When tetragonal Pt5Si (space group I4/mcm, no. 140) is calculated with r2SCAN meta-GGA, the net moment is 0.00 μB/formula unit.

When ScNi (space group Cmcm) is calculated with r2SCAN meta-GGA, the net moment is 0.00 μB/formula unit.

We ran r2SCAN meta-GGA on hexagonal Al72HfLa23 (space group P-6m2, no. 187) and found that its net moment is 0.00 μB/formula unit.

When orthorhombic Mo2PtO8 (space group Pnnm, no. 58) is calculated with HSE06 hybrid DFT, the net moment is 0.00 μB/formula unit.

When ScAgSi (space group F-43m) is calculated with r2SCAN meta-GGA, the net moment is 0.00 μB/formula unit.

We ran GGA-PBEsol on orthorhombic FeScC2 (space group Amm2, no. 38) (remark: other calculations of this phase find no net moment) and found that its net moment is 0.82 μB/formula unit.

When SmAgBi2 (space group P4/nmm) is calculated with r2SCAN meta-GGA (remark: 4f moments left out), the net moment is 0.00 μB/formula unit.

We ran r2SCAN meta-GGA on monoclinic AlCoCa2O6 (space group C2/m, no. 12) (remark: another spin order may be lower) and found that its net moment is 2.0 μB/formula unit.

We ran r2SCAN meta-GGA on orthorhombic CuYPbTe2Se (space group Cmcm, no. 63) and found that its net moment is 0.00 μB/formula unit.

When Ca3GeCl3 (space group Pm-3m) is calculated with GGA-PBEsol, the net moment is 0.00 μB/formula unit.

When monoclinic Nb43Hf6Ge23 (space group Pm, no. 6) is calculated with r2SCAN meta-GGA, the net moment is 0.00 μB/formula unit.

When Mn6AlSnC2 (space group P4/mmm) is calculated with rSCAN (remark: another spin order may be lower), the net moment is 15.76 μB/formula unit.